Simulation summary

| crystal | symmetry | functional | result |
|---|---|---|---|
| ordered CuIn₀.₅Ga₀.₅O₂ | P2/m | PBEsol | unit cell volume 98.24 Å³; number of atoms in the cell 8 |
| ternary skutterudite Ge₃Ir₂S₃ | - | r2SCAN | unit cell volume (hexagonal axes, Z = 12) 1738 Å³ |
| InGaAl2N4 | C2/m | r2SCAN | unit cell volume 154.8 Å³; number of formula units Z 2 |
| Mo₅CrTe₆ | Pm | r²SCAN+rVV10 | unit cell volume 324.6 Å³; number of atoms in the cell 12 |
| Zn₄₁Sr₂₁Si₃P₄₀ | P3 | LAK | unit cell volume (Z = 1) 2235 Å³ |
| monoclinic thallium gallium selenide | - | r2SCAN | unit cell volume 1832 Å³; number of formula units Z 16 |
| In₂CaP₂ | R-3m | r2SCAN | unit cell volume (hexagonal axes) 372.8 Å³; number of atoms in the cell 15; volume per atom 24.85 Å³ |
| VLuN₂ | P6₃/mmc | optB88-vdW | unit cell volume (8 atoms) 86.50 Å³ |
| Zr₃Ta₃CN₂ | P3m1 | r²SCAN-L | unit cell volume (Z = 1) 134.4 Å³; volume per atom 14.94 Å³ |
| Ga₄MgY₅ | P4/mmm | r2SCAN | unit cell volume (10 atoms) 235.9 Å³ |
| Zn4SnSiO8 | I-4 | r2SCAN | unit cell volume 345.3 Å³; number of formula units Z 2 |
| GaZn₂Sr₄Si₅ | P-6m2 | r2SCAN | unit cell volume 283.9 Å³; number of atoms in the cell 12; volume per atom 23.66 Å³ |